| compound | symmetry | case | functional | remark | result |
|---|---|---|---|---|---|
| Ni₂₁Ge₂B₆ | #225 | v_Ni[0] defect, 4a site (0, 0, 0), Ni-rich conditions | r²SCAN | - | unrelaxed formation energy 0.82 eV; change of net moment -1.1 μB |
| Ge₃S₂Se₄ | #164 | - | r²SCAN+rVV10 | without LO-TO splitting | highest zone-center phonon 378 cm-1 |
| V₅Mo₄Au | #123 | - | r²SCAN | - | log moment slope with log volume 3.15; hydrostatic bulk modulus 212 GPa |
| Si₂N₂O(110) on top of rhombohedral Al₂O₃(011̄2) | - | - | r²SCAN+rVV10 | - | work of separation 3.25 J/m²; shortest distance across 1.68 Å; interface dipole 0.815 eV |
| Zr3IrAl3 | Cmcm | - | r²SCAN | - | mean Bader charge (Zr) 1.22 e |
| Cu4FeGe2S7 | C2 | - | r²SCAN | - | magnetic moment 0.0 μB/atom |
| aluminium tetraoxycarbide | #36 | v_C defect | r²SCAN with HSE06 band edges | further charges may be stable | unpaired electrons (charge +2) 0.00; unpaired electrons (charge +1) 1; unpaired electrons (charge 0) 0.00; unpaired electrons (charge -1) 1 |
| La₃Ga₃Al₂ | #63 | - | r²SCAN | - | resistivity times mean free path along worst axis 43.2 ×10⁻¹⁶ Ω m² |
| RhF₂ | #14 | - | HSE | - | theoretical band gap 2.6 eV |
| Mg₂ZnAs₂ | #156 | - | r²SCAN | - | density 4.39 g/cm³; energy above competing phases 8 meV/atom; cohesive energy 2.73 eV/atom |
| Y₂RuSnC | #123 | - | r²SCAN | - | resistivity times mean free path along worst axis 15.1 ×10⁻¹⁶ Ω m² |
| Sn₄PtS₉Se | #8 | - | HISS | - | theoretical band gap 2.4 eV |